Computed values

Task: estimate the r2SCAN+rVV10 result for cubic SiGe(110) on top of cubic PbTe(110), lattice match 2.
Answer: work of separation 0.980 J/m² and shortest distance across 2.52 Å

Task: estimate the DFT-r2SCAN result for Ir₂LaSbSn [P4/nmm, no. 129].
Answer: interband ε2 (3 eV) 11 and interband ε2 (5 eV) 8.1